Computed values

Cr8CdCa3O16 [No. 6]
functional: r2SCAN+U
ΔEf: -2.55 eV atom⁻¹

NaGaF4 [Cmcm]
functional: DFT-r2SCAN
ΔEf: -2.96 eV atom⁻¹